We ran DFT (PBEsol) on Hf2N2O [P2] and found that its unit cell volume is 245.0 Å³ and its number of atoms in the cell is 20.

When Zr3S2Se4 [P3m1] is calculated with r2SCAN+D3(BJ), the unit cell volume (9 atoms) is 221.2 Å³ and the volume per atom is 24.58 Å³.

When Zr10Sn7 [P-31m] is calculated with DFT (r2SCAN), the unit cell volume (Z = 1) is 385.9 Å³.

We ran r2SCAN+rVV10 on In32BiP31 [P-43m] and found that its unit cell volume is 1651 Å³ and its number of atoms in the cell is 64.

When Y2CoGe3 [Cm] is calculated with N12, the unit cell volume is 218.0 Å³ and the number of formula units Z is 2.

When KY(TeO3)2 [Pnma] is calculated with r2SCAN+rVV10, the unit cell volume is 674.0 Å³ and the number of atoms in the cell is 40.

We ran DFT (PBE) on GaAlP2 [R3m] and found that its unit cell volume (hexagonal axes) is 250.3 Å³ and its number of atoms in the cell is 12.

When YCuIn3 [I4mm] is calculated with DFT (PBEsol), the unit cell volume is 220.5 Å³ and the number of atoms in the cell is 10.

When cubic pyrochlore calcium pyrotantalate is calculated with PET-OMat-S (machine-learned potential), the unit cell volume (88 atoms) is 1168 Å³.

We ran PET-OMAD-S (machine-learned potential) on rutile TiO2 [P42/mnm] and found that its unit cell volume is 61.90 Å³ and its number of atoms in the cell is 6.

When Cd3Sc3As3SeS2 [Cm] is calculated with rVV10+SOC, the unit cell volume is 674.5 Å³ and the number of formula units Z is 2.

When TlSe-type In0.5Ga0.5Te [I4/mcm] is calculated with DFT (r2SCAN), the unit cell volume is 494.4 Å³ and the number of atoms in the cell is 16.

We ran DFT (r2SCAN) on ZrPtAl [P-62m] and found that its unit cell volume is 159.6 Å³ and its number of formula units Z is 3.

When Sr2AuSb [Fm-3m] is calculated with DFT (r2SCAN), the unit cell volume (16 atoms) is 489.8 Å³ and the volume per atom is 30.61 Å³.

We ran DFT (r2SCAN) on Li4TiGe3B4O16 [P2] and found that its unit cell volume (28 atoms) is 284.5 Å³.

We ran DFT-LDA on SrCa2Se3 [P-3m1] and found that its unit cell volume (Z = 1) is 154.7 Å³.